* ScNi2Si2 (space group I4/mmm): r²SCAN volume of the unit cell (10 atoms) 137.0 Å³
* MgMnTe2 (space group P-3m1): GGA-PBE (remark: not the ground state) unit cell volume (4 atoms) 103.1 Å³, volume per atom 25.78 Å³
* AgMo3 (space group Pm-3m): TPSS unit cell volume 62.85 Å³, number of atoms in the cell 4, volume per atom 15.71 Å³
* GdTeAt (space group Pmmn): r²SCAN+rVV10 cell volume V (6 atoms) 241.0 Å³
* Sn3Bi6SbAs2 (space group C2/m): PET-MAD-S 1.6 (machine-learned potential) conventional cell volume 724.3 Å³, number of atoms in the cell 24
* ZnAl4As4S (space group R3m): PET-OMAD-S (machine-learned potential) unit cell volume (hexagonal axes) 666.6 Å³, number of atoms in the cell 30
* MoNi6Zn (space group P4/mmm): r²SCAN cell volume V 89.92 Å³, number of atoms in the cell 8
* Ba2SnGeO6 (space group P63/mmc): r²SCAN unit cell volume 537.6 Å³, number of atoms in the cell 40
* CdHg3SSe3 (space group Amm2): SCAN+rVV10 conventional cell volume 445.4 Å³, number of formula units Z 2
* Y2SiMoO8 (space group I-4): HSE unit cell volume (Z = 2) 277.3 Å³
* zinc germanium nitride (space group R3m): GGA-PBE volume of the conventional unit cell (hexagonal axes) 145.6 Å³, number of atoms in the cell 12, volume per atom 12.13 Å³
* cadmium tin arsenide (space group Pna21): GGA-PBE unit-cell volume 470.7 Å³, number of atoms in the cell 16